crystal  symmetry  system  functional  remark  result
Ca2TmTaO6  P2_1/c  -  r²SCAN  -  density-of-states mass of conduction electrons 1.0 m_0; effective DOS N_c (T = 300 K) 2.7e+19 cm^-3; ΔE to next CB 0.07 eV
hexagonal ZnO(11-20) with a cubic ZnS(100) overlayer  -  -  r2SCAN+rVV10  -  separation work 1.41 J/m2; shortest nearest-neighbour distance across the interface 1.92 Å; interfacial dipole shift -0.42 eV
Zr2TiC2  C2/m  -  r²SCAN  -  imaginary part of the interband dielectric function at 3 eV 12; imaginary part of the interband dielectric function at 5 eV 10
CuZrSn  P6_3mc  -  PET-OMat-S (machine-learned potential)  -  lowest zone-centre optic mode frequency (negative when imaginary) 95.01 cm⁻¹
struvite-type RbMgPO4·6H2O  -  -  r2SCAN+rVV10 and r2SCAN  -  main Raman peak position 3311 cm⁻¹; percentage share of the strongest Raman line in the spectrum's area 28; Raman efficiency of the strongest peak 66 ×10⁻⁹ per cm per sr; sum of the scattering efficiencies of all Raman lines 240 ×10⁻⁹ per cm per sr; average electronic dielectric constant 2.27
RuNiAl2  Fm-3m  -  HSE  -  calculated electronic band gap 0.00 eV
LiCaPuF8  C2  -  HSE  -  calculated electronic band gap 3.20 eV
Ca2Cu3ZnAl4  P-4m2  -  r²SCAN  -  copper 3d occupation number per atom 9.7; normalized first moment of the occupied Cu 3d projected density of states about E_F -3.46 eV; zinc 3d occupation number per atom 9.9; normalized first moment of the occupied Zn 3d projected density of states about E_F -7.59 eV; aluminum 3p occupation number per atom 2.8; normalized first moment of the occupied Al 3p projected density of states about E_F -2.56 eV
RuAsP  Pmn21  C on P's site  r2SCAN with HSE06 band edges  further charges may be stable  (+/−) CTL above the VBM 0.66 eV; (+/−) CTL below the CBM 0.34 eV
Ag3Sn  P-6m2  -  r²SCAN  -  hyperbolic window width 0.00 eV; average imaginary part of the interband relative permittivity (800–2500 nm) 22
Sr3UO6  P2_1/c  -  HSE  -  clamped-ion dielectric permittivity ε(∞) 3.54; index of refraction (n) 1.88; double refraction 0.031; reflectance in the transparent region below the gap 0.094; electronic dipole polarizability 17.7 Å³ per formula unit
Ti2VZn  P4/mmm  -  r2SCAN + spin-orbit coupling  -  local orbital moment on V for spin quantisation along the c axis -0.022 μ_B; orbital moment of V for a-axis magnetisation -0.021 μ_B
SrTa4O11  P6_322  -  r²SCAN  -  largest component of the Pockels tensor 0.84 pm/V; maximum electro-optic figure of merit n³r 8.85 pm/V; largest n³r divided by the dielectric constant along the field 0.25 pm/V
SrEuTiO4  I4mm  -  r²SCAN  -  europium 5d occupation number per atom 0.9; occupied Eu 5d band centre relative to the VBM -4.90 eV; europium 4f occupation number per atom 6.8; occupied Eu 4f band centre relative to the VBM -0.13 eV; titanium 3d occupation number per atom 2.0; occupied Ti 3d band centre relative to the VBM -5.77 eV
Co2GaGe  Fm-3m  (110) surface, 4.0 Å film  HSE12s  doubtful: it includes the strain energy of another functional's geometry  surface formation energy 0.17 J/m2
NbFeSe2  P2_1/c  sheet, number of layers: 1  r²SCAN  -  density of states within about 0.2 eV of the Fermi energy 0.252 states/eV per atom; spin polarization near E_F 0.34 %; maximum site-projected spin moment 2.581 μ_B